First-principles data

| formula | symmetry | case | lab value | method | remark | result |
|---|---|---|---|---|---|---|
| MgFe2NbO6 | P1 | - | - | r2SCAN+U | - | elastic stiffness constant C44 63.9 GPa; elastic stiffness constant C55 69.3 GPa; elastic stiffness constant C66 79.6 GPa; elastic stiffness constant C14 -6.3 GPa; elastic stiffness constant C15 -15.2 GPa; elastic stiffness constant C16 2.7 GPa |
| Ti2MoIn | #123 | - | - | DFT-r2SCAN | metallic, and in good metals electrons carry most of the heat | electronic thermal conductivity LσT at 300 K (Wiedemann–Franz) 20 W/m·K; bulk modulus divided by modulus of rigidity 2.20; longitudinal elastic wave velocity (vl) 5.47 km s⁻¹; sound velocity vT (shear mode) 2.91 km s⁻¹; mean sound velocity vm 3.25 km s⁻¹; θD 374 K; lower limit of lattice thermal conductivity 0.94 W/m·K |
| Cs2RhO3 | #63 | - | - | r2SCAN+rVV10 | - | distance to the convex hull 120 meV per atom; cohesion energy 3.84 eV atom⁻¹; density 4.31 g cm⁻³ |
| Tl2CeBr5 | Pnma | Tl 4f core level, reference: thallium, in space group 194 | - | DFT-r2SCAN | - | EB referred to the valence-band maximum (VBM) 118.40 eV; chemical shift of the core level 0.60 eV; initial-state BE shift -1.02 eV; screening contribution to the core-level shift 1.62 eV |
| Sr2Au | #64 | - | - | AM05 | doubtful: it relaxed to a cell whose proportions differ from the given one's by over 8% | wavenumber of the lowest-lying optical phonon at the Brillouin zone centre (negative if imaginary) 20.20 cm-1 |
| Na3LiFeH6 | #166 | - | - | DFT-r2SCAN | - | average volume of sodium atoms by Bader partitioning 10.8 Å³; average volume of lithium atoms by Bader partitioning 3.5 Å³; average volume of iron atoms by Bader partitioning 11.9 Å³; average volume of hydrogen atoms by Bader partitioning 13.2 Å³ |
| In12RuV3O28 | Cm | - | - | DFT-r2SCAN | - | elastic shear modulus 67 GPa; Young's modulus 177 GPa |
| Fm-3m NaF(100) on P4/nmm PrOBr(001) | - | - | - | r2SCAN+rVV10 with HSE06 band edges | 4f levels left out | ΔEv (NaF relative to PrOBr) -0.75 eV; ΔEc (NaF relative to PrOBr) 2.71 eV |
| C8H22Al2F2N2O8P2 | #2 | - | - | r2SCAN+rVV10 | - | averaged N self-IFC 896 N/m; averaged H self-IFC 231 N/m; averaged Al self-IFC 493 N/m; averaged C self-IFC 832 N/m; averaged P self-IFC 1058 N/m; averaged O self-IFC 380 N/m |
| MoB4 | P63/mmc | - | - | LDA (VWN) | - | density of states N(E) averaged over approximately EF ± 0.2 eV 0.132 states/eV per atom |
| Sr16Ni15IrO48 | #8 | - | - | r2SCANh | - | formation enthalpy -1.93 eV atom⁻¹ |
| Ba2DyWO6 | #12 | - | - | r2SCAN+U | - | atomic volume 14.9 Å³/atom |
| TlBO2 | P41 | - | - | DFT-r2SCAN | - | CBM effective mass 1.20 m_0 |
| silicon dioxide | #72 | (010) in-plane biaxial strain of -3.6%, no out-of-plane cell relaxation | unstrained SiO2 (amorphous): electronic permittivity 2.25, refractive index 1.46 (infrared) | DFT-r2SCAN | - | wavenumber of the lowest-lying optical phonon at the Brillouin zone centre (negative if imaginary) -88.50 cm-1; mean electronic dielectric constant ε∞ 2.433; long-wavelength index of refraction (isotropic average) 1.560 |
| Rb3NpF8 | #139 | - | - | DFT-r2SCAN | - | total magnetic moment per atom 0.17 μB/atom |
| CsGaUO2(PO4)2 | P-1 | - | - | DFT-r2SCAN | - | Vzz at the Cs nucleus -3.38 ×10²¹ V/m²; cesium electric field gradient (EFG) asymmetry parameter 0.70; magnitude of e²qQ/h at the Cs site 0.281 MHz; highest Cs NQR frequency 0.057 MHz; Vzz at the Ga nucleus -2.20 ×10²¹ V/m²; gallium electric field gradient (EFG) asymmetry parameter 0.60 |
| KSmPdO3 | #12 | - | - | DFT-r2SCAN | 4f levels left out | distance to the convex hull 0.0 meV per atom; density 6.23 g cm⁻³ |
| GeSi5 | #21 | -1.5% isotropic strain within the (001) plane | - | GFN1-xTB (tight binding) | - | atomic volume 22.0 Å³/atom |
| HfCo4Cu | #216 | - | - | DFT-r2SCAN | - | Fermi-level density of states g(EF) in the presence of SOC 1.05 per eV per atom; cohesive energy with SOC 4.85 eV atom⁻¹ |
| CsYSnCl6 | P312 | (11-20) surface, 10.8 Å film | - | MGGAC | - | calculated energy band gap 4.26 eV |
| Cu2MgSnTe4 | #121 | - | - | Slack's formula on r2SCAN+rVV10's elastic constants | - | Slack-model lattice thermal conductivity κL at 300 K 1.6 W/m·K |
| OsPS | #14 | - | - | r2SCAN with spin–orbit coupling | The undoped crystal's own electrons and holes change the coefficient by 10 μV/K or more up to 10¹⁹ per cm³ at 900 K, and the second set's often at heavier doping and lower temperature too. Those values hang on the gap, and on giving electrons and holes the same relaxation time. r2SCAN usually makes a gap too narrow. HSE06 gives these bands a gap of 1.56 eV | Seebeck coefficient α at 600 K without doping 31 μV/K; Seebeck coefficient α at 900 K without doping 15 μV/K |
| YMn2Si2 | #139 | - | density 5.18 g/cm³ (ThCr2Si2 type, powder, 293 K, from lattice constants, neutron diffraction) | DFT-r2SCAN | - | elastic shear modulus 89.8 GPa; Young's modulus 218 GPa; Poisson coefficient 0.22; density 5.36 g cm⁻³; bulk modulus 128 GPa; elastic anisotropy index Aᵁ 0.40 |
| V2B3 | #63 | V 2p core electrons, reference: vanadium, in space group 229 | - | DFT-r2SCAN | - | binding energy relative to the Fermi level 513.09 eV; chemical shift of the core level 0.99 eV; initial-state BE shift 0.95 eV; screening contribution to the core-level shift 0.03 eV |
| Y2RhZn3 | #8 | - | - | DFT-r2SCAN | - | C_abs/V of a small sphere in water (400–700 nm) 20 μm²/μm³; C_abs/V of a small sphere in water (700–1350 nm) 4.5 μm²/μm³ |
| Mg3Rh2In | Cmmm | - | - | DFT-r2SCAN | - | interband imaginary permittivity ε″ at 3 eV 10; interband imaginary permittivity ε″ at 5 eV 7.2 |
| Sr2RhIrN2 | #47 | - | - | DFT-r2SCAN | - | average volume of strontium atoms by Bader partitioning 17.4 Å³; average volume of rhodium atoms by Bader partitioning 24.3 Å³; average volume of iridium atoms by Bader partitioning 26.3 Å³; average volume of nitrogen atoms by Bader partitioning 12.8 Å³ |
| La5Te7 | #12 | - | - | r2SCAN+rVV10 | - | elastic stiffness constant C44 17.9 GPa; elastic stiffness constant C55 18.7 GPa; elastic stiffness constant C66 29.3 GPa; elastic stiffness constant C15 -3.9 GPa; elastic stiffness constant C25 -2.1 GPa; elastic stiffness constant C35 -2.2 GPa |
| KYCdSe3 | #63 | - | - | r2SCAN+rVV10 | - | formation enthalpy -1.56 eV atom⁻¹ |
| Ti2AlSn | #119 | - | - | PET-OMat-S (machine-learned potential) | without LO-TO splitting | maximum zone-center phonon frequency (no LO-TO splitting) 297 cm-1 |
| bcc platinum | - | - | - | DFT-PBEsol | - | density of states N(E) averaged over approximately EF ± 0.2 eV 0.970 states/eV per atom; Fermi-surface average of vF 6.707 10⁵ m/s |
| FeSn2(100) on top of ZnO(10-10) | - | - | - | r2SCAN+rVV10 | - | d_min (film–substrate) 2.04 Å; interface dipole potential step ΔV -0.544 eV |